Computed values

formula; space group; theory; superconducting pairing gap [meV]; London length λ_L [nm]; SC coherence length (ξ) [nm]; Sommerfeld constant γ including the electron-phonon factor (1 + λ) [mJ/(K² mol of formula units)]; N(E_F) for both spins [per eV per atom]; Drude plasma frequency [eV]
Au5 Ba1; P6/mmm; PBEsol + spin-orbit coupling; 0.058; 54; 1500; 9.4; 0.46; 4.4
ZrCu5; F-43m; r2SCAN meta-GGA; 0.13; 57; 440; 12; 0.60; 4.2
Al3 C1 Ta5; P6₃/mcm; r2SCAN meta-GGA; 0.023; 79; 2700; 8.6; 0.30; 2.9